Calculated properties

the magnesium beryllium selenide MgBe₂Se₃ (Cmc2₁, no. 36) was studied in r2SCAN+rVV10, where its volume equals 19.7 Å³/atom.
the cadmium mercury zinc sulfide CdHg₂Zn₃S₆ (Pmm2, no. 25) was studied in PET-OMat-S+D3(BJ) (machine-learned potential), where its volume equals 22.4 Å³/atom.
SiCl₃ (R3̄, no. 148) (-2.4% (0001) biaxial strain) was studied in rev-vdW-DF2, where its volume equals 27.2 Å³/atom.
C₁₆H₁₄O₂ (P2₁, no. 4) was studied in r2SCAN+rVV10, where its volume equals 9.1 Å³/atom.
Within HSEsol, Mg8Hg23BPS31 (Cm) is found to have a volume of 23.8 Å³/atom.
MgScInBr6 (P312) was studied in r2SCAN+rVV10, where its volume equals 31.8 Å³/atom.
Within PET-OMat-S (machine-learned potential), Cd₂Ge₂AsP₃ (C2, no. 5) (under uniaxial strain of -1% in the [100] direction) is found to have a volume of 23.8 Å³/atom.
NiSe₃O₉ (Cc, no. 9) was studied in r2SCAN+U, where its volume equals 14.3 Å³/atom.
Within PET-MAD-S 1.6+D3(BJ) (machine-learned potential), the calcium hafnium titanium oxide Ca₂HfTiO₆ (I4/m, no. 87) (at 1.5 GPa) is found to have a volume of 11.8 Å³/atom.
Within r2SCAN+rVV10, TiNi2In (Fm-3m) is found to have a volume of 13.8 Å³/atom.
Within r2SCAN+rVV10, the scandium titanium tin oxide Sc₂TiSnO₆ (Ibca, no. 73) is found to have a volume of 12.4 Å³/atom.
Within r2SCAN meta-GGA, TlV₄Se₆S₂ (Cm, no. 8) is found to have a volume of 24.8 Å³/atom.